Computed values

Task: estimate the r²SCAN and r²SCAN+rVV10 result for C₄H₈Cl₂GeO₂ [No. 15].
Answer: εs 5.7

Q: What does r²SCAN+rVV10 give for CrTiS4 [C2/m]?
A: The magnetization is 0.23 T and the spin polarization at EF is 63 %.

Q: What does r²SCAN+U give for double perovskite La₂NiIrO₆?
A: The spin splitting between the valence band edges is 0.19 eV and the fully spin-polarised energy range at the bottom of the conduction band is 1.79 eV.

Q: What does MACE-MPA-0 (machine-learned potential) give for Ni₆InSb [No. 187]?
A: The formation energy per atom is -0.11 eV per atom.